In2P4SnZn (001) surface (I-42m), outermost layer a half-occupied layer of ZnSn, subsurface 2 P, from the bulk band edges | HSE06 | valence band maximum below the vacuum level 5.30 eV
chalcopyrite GeP2Zn (101) surface (I-42d), outermost layer a half-occupied layer of P, subsurface Zn, P and Ge, from the bulk band edges | r²SCAN | valence band maximum below the vacuum level 4.94 eV
Cu3VSeS3 (R3m), (02-21) surface, ending in 3 Cu over S, from the bulk band edges | HSE06 | valence band maximum below the vacuum level 6.66 eV
F8MgSrZn2 (010) surface (Cmmm), 3.5-Å-thick slab | HSE06 | valence band maximum below the vacuum level 8.24 eV
AuAlS2 (C2/c), (001) surface, 14.6 Å film | r²SCAN+SOC | valence band maximum below the vacuum level 5.62 eV
In5GaSe3S3 (Cm), sheet, 1 layer | r²SCAN+D3(BJ) | valence band maximum below the vacuum level 6.32 eV
GaIn2P2Sb (100) surface (I-4m2), 10.5-Å-thick slab | HISS | valence band maximum below the vacuum level 5.10 eV
K2HgZn2SnTe6 (C2/c), (001) surface | r²SCAN+rVV10 | valence band maximum below the vacuum level 4.81 eV
C9H6CoN6O2 (C2/m), (40-1) surface, ending in N (out of C2H4N) over 3 N (out of C2N3), 2 C (out of C2N3), H2N, N, 2 O, C, C2H4 (out of C2H4N) and 2 C, from the bulk band edges | HSE06 | valence band maximum below the vacuum level 6.72 eV
NiCr2Se4 (C2/m), (20-1) surface, ending in Se over Cr, from the bulk band edges | HSE06 | valence band maximum below the vacuum level 5.65 eV
CoF6Rh (11-20) surface (R-3), 9.9-Å-thick slab | HSE06 | valence band maximum below the vacuum level 9.00 eV
F8O2SbTc (10-1) surface (P21/c), outermost layer 2 F, subsurface F, from the bulk band edges | HSE06 | valence band maximum below the vacuum level 11.52 eV
ordered CdGe0.5Si0.5P2 (001) surface (I-4), outermost layer a half-occupied layer of P, subsurface CdSi, from the bulk band edges | r²SCAN | valence band maximum below the vacuum level 5.75 eV
MoO6Sr2Ta (001) surface (I4/m), outermost layer TaMoO4, subsurface Sr2O2, from the bulk band edges | HSE06 | valence band maximum below the vacuum level 3.74 eV
O3SrZr (001) surface (Cmcm), outermost layer O, subsurface Zr2O2, from the bulk band edges | HSE06 | valence band maximum below the vacuum level 6.43 eV
stannite-type Cu2FeSe4Sn (101) surface, outermost layer a half-occupied layer of Sn, subsurface Se, from the bulk band edges | r²SCAN | valence band maximum below the vacuum level 5.31 eV
ordered Cd0.5Hg0.5S0.25Se0.75 (11-20) surface (P3m1), 4.3-Å-thick slab | HISS | valence band maximum below the vacuum level 6.56 eV
NiAs2O6 (P-31m), (10-11) surface, ending in O over O and As, from the bulk band edges | r²SCAN+U | valence band maximum below the vacuum level 8.36 eV
BiCuOSe (102) surface (P4/nmm) | r²SCAN+rVV10 | valence band maximum below the vacuum level 4.09 eV
CrF4Mn (100) surface (P21/c), outermost layer F, subsurface Mn, from the bulk band edges | HSE06 | valence band maximum below the vacuum level 5.50 eV
I4K2O20U3 (010) surface (P-1), outermost layer O, subsurface O and K, from the bulk band edges | r²SCAN | valence band maximum below the vacuum level 7.49 eV
Na3CoO3 (P-1), (100) surface, ending in Na over Na and 2 O, from the bulk band edges | HSE06 | valence band maximum below the vacuum level 3.78 eV
YSc3O6 (Ia-3), (111) surface, ending in 3 O over 6 O, from the bulk band edges | HSE06 | valence band maximum below the vacuum level 7.14 eV
In2SeS (Imm2), sheet, 1 layer | HISS | valence band maximum below the vacuum level 7.00 eV